Simulation summary

PdIr<sub>2</sub>F<sub>9</sub> (#2) | DFT (r2SCAN) | conventional cell volume: 304.6 Å³ | number of formula units Z: 2
InAl3AsPSb2 (Pmm2) | DFT (PBE) | conventional cell volume: 218.9 Å³ | number of formula units Z: 1 | volume per atom: 27.36 Å³
ScGaMgO<sub>4</sub> (#160) | DFT (PBE) | conventional cell volume (hexagonal axes): 243.7 Å³ | number of formula units Z: 3
Sc<sub>4</sub>NiRu<sub>3</sub> (#123) | DFT (r2SCAN) | conventional cell volume (Z = 1): 128.8 Å³ | volume per atom: 16.10 Å³
WTiSiC<sub>3</sub> (#156) | hybrid DFT (HSE06) | conventional cell volume (6 atoms): 71.83 Å³
ScHfN (#156) | hybrid DFT (HSE06) | conventional cell volume (3 atoms): 47.25 Å³
WMoIrRh (Pmmm) | DFT-LDA | conventional cell volume (Z = 1): 57.08 Å³ | volume per atom: 14.27 Å³
Tl<sub>2</sub>HgCdInTa<sub>3</sub>O<sub>14</sub> (#12) | r²SCAN+rVV10 | conventional cell volume (Z = 2): 567.2 Å³ | volume per atom: 12.89 Å³
Fe<sub>2</sub>TiO<sub>5</sub> (#15) | hybrid DFT (HSE06) | conventional cell volume: 331.8 Å³ | number of atoms in the cell: 32 | volume per atom: 10.37 Å³
Cs<sub>2</sub>BiAuBr<sub>6</sub> (#225) | r²SCAN+rVV10 | conventional cell volume: 1412 Å³ | number of formula units Z: 4 | volume per atom: 35.31 Å³
BaCdBiH (#129) | r²SCAN+D4 | conventional cell volume (8 atoms): 209.2 Å³
EuZnAl (#62) | PBE+U | conventional cell volume (12 atoms): 282.5 Å³